Computed values

When RbYHgO3 (P21/m) is calculated with r²SCAN, the electron density-of-states effective mass is 1.0 m₀, the CB effective density of states at room temperature is 2.6e+19 cm⁻³, the energy separation to the next conduction band is 0.42 eV, the effective mass (holes) is 3.7 m₀, the hole density-of-states effective mass is 6.4 m₀ and the effective density of states in the valence band at room temperature is 4e+20 cm⁻³. We ran r²SCAN on Ba2NdCu2NbO8 (P4/mmm, #123) and found that its electron density-of-states effective mass is 1.7 m₀, its CB effective density of states at room temperature is 5.7e+19 cm⁻³, its spacing of the two lowest conduction bands in the spin channel of the CBM is 0.00 eV, its effective mass (holes) is 0.65 m₀, its hole density-of-states effective mass is 3.4 m₀ and its effective density of states in the valence band at room temperature is 1.5e+20 cm⁻³.